DFT results

crystal & space group & theory & remark & result \\
\hline
Ge3Si13 & P1 & HSE06 with spin–orbit coupling & - & Seebeck coefficient S of the undoped material at 600 K -126 uV/K; Seebeck coefficient S of the undoped material at 900 K -40 uV/K \\
monoclinic BiAsTe$_3$ & P2$_1$/m & r²SCAN with spin–orbit coupling & The undoped crystal's own electrons and holes change the coefficient by 10 μV/K or more up to 10¹⁸ per cm³ at 300 K, up to 10²⁰ at 600 K and up to 10²⁰ at 900 K, and the second set's often at heavier doping and lower temperature too. Those values, of which some even have their sign reversed, hang on the gap, and on giving electrons and holes the same relaxation time. r2SCAN usually makes a gap too narrow. HSE06 gives these bands a gap of 0.40 eV & intrinsic thermopower along the third most conductive direction at 300 K -249 uV/K; intrinsic thermopower along the third most conductive direction at 600 K -26 uV/K; intrinsic thermopower along the third most conductive direction at 900 K 20 uV/K \\
trigonal Mo$_2$WSe$_2$S$_4$ & P3m1 & HSE06 with spin–orbit coupling & - & Seebeck coefficient S$_a$ of the undoped material at 600 K -295 uV/K; Seebeck coefficient S$_a$ of the undoped material at 900 K -207 uV/K \\
monoclinic ordered MgSiAs$_{1.5}$P$_{0.5}$ & C2 & r²SCAN with spin–orbit coupling & - & Seebeck coefficient S of the undoped material at 900 K -352 uV/K \\
cubic InCu$_4$Dy & F-43m & DFT-HSE06 & - & Seebeck coefficient S of the undoped material at 300 K 15 uV/K; Seebeck coefficient S of the undoped material at 600 K 21 uV/K; Seebeck coefficient S of the undoped material at 900 K 27 uV/K \\
Ti3O3N2 & Cmcm & r²SCAN with spin–orbit coupling & - & Seebeck coefficient S$_a$ of the undoped material at 900 K -550 uV/K; intrinsic Seebeck coefficient along the b axis at 900 K 623 uV/K; intrinsic S$_{cc}$(900 K) 568 uV/K \\
tetragonal PtS & P4$_2$/mmc & HSE06 with spin–orbit coupling & - & Seebeck coefficient S of the undoped material at 900 K -365 uV/K \\
monoclinic Ag$_2$YSbS$_4$ & P2/m & HSE06 with spin–orbit coupling & - & Seebeck coefficient S of the undoped material at 600 K 40 uV/K; Seebeck coefficient S of the undoped material at 900 K 20 uV/K \\